Sr2FeTaO6 (P21/c), (001) surface, ending in 2 O over FeTa and, on the other side, ending in Sr2O2 over 2 O by r²SCAN+U => average surface formation energy 1.30 J/m2, E − E_VBM of occupied surface states 0.72 eV, mean direction-averaged surface stress (tensile positive) 2.1 N/m
ScMn₄Al₈ (No. 139), (110)-oriented surface, top layer 2 Mn, then 2 Al and, on the other side, top layer 2 Al, then 2 Al and ScMn₂ by r2SCAN meta-GGA => average surface formation energy 1.82 J/m2, mean direction-averaged surface stress (tensile positive) 0.9 N/m
CuSn₂As₃ (No. 9), (001)-oriented surface, top layer As, then 2 As and, on the other side, top layer Cu, then 2 Sn by r²SCAN+rVV10 => average surface formation energy 0.79 J/m2, mean direction-averaged surface stress (tensile positive) 0.6 N/m
AgTe₃ (No. 229), (110)-oriented surface, top layer AgTe, then 2 Te and, on the other side, top layer 2 Te, then AgTe by r²SCAN+rVV10 => average surface formation energy 0.46 J/m2, mean direction-averaged surface stress (tensile positive) 0.3 N/m
HfVGe (No. 139), (101)-oriented surface, top layer half a plane of Hf, then V and, on the other side, top layer half a plane of Hf, then Ge by r2SCAN meta-GGA => average surface formation energy 2.61 J/m2, mean direction-averaged surface stress (tensile positive) 1.6 N/m
Ti₇MoN₈ (No. 225), (111)-oriented surface, top layer half a plane of Ti, then 4 N by r2SCAN meta-GGA => average surface formation energy 3.06 J/m2, mean direction-averaged surface stress (tensile positive) -0.4 N/m